First-principles data

ZrCuSi₂ (P4/nmm) was studied in r²SCAN, where its Zr 4d PDOS at E_F (states/eV/Zr atom) equals 0.70, its Cu 3d PDOS at E_F (states/eV/Cu atom) equals 0.13 and its Si 3p PDOS at E_F (states/eV/Si atom) equals 0.25.
Zr6In2C (P4/mmm) was studied in r²SCAN, where its Zr 4d PDOS at E_F (states/eV/Zr atom) equals 0.97, its In 5s PDOS at E_F (states/eV/In atom) equals 0.011, its In 5p PDOS at E_F (states/eV/In atom) equals 0.16 and its C 2p PDOS at E_F (states/eV/C atom) equals 0.13.
Within r²SCAN, ScZrRu₂ (Fm3̄m) is found to have a Sc 3d PDOS at E_F (states/eV/Sc atom) of 0.24, a Zr 4d PDOS at E_F (states/eV/Zr atom) of 0.35 and a Ru 4d PDOS at E_F (states/eV/Ru atom) of 0.26.
Sc₄As₂PS (P2/m) was studied in r²SCAN, where its Sc 3d PDOS at E_F (states/eV/Sc atom) equals 0.37, its As 4s PDOS at E_F (states/eV/As atom) equals 0.001, its As 4p PDOS at E_F (states/eV/As atom) equals 0.063, its P 3p PDOS at E_F (states/eV/P atom) equals 0.055 and its S 3p PDOS at E_F (states/eV/S atom) equals 0.041.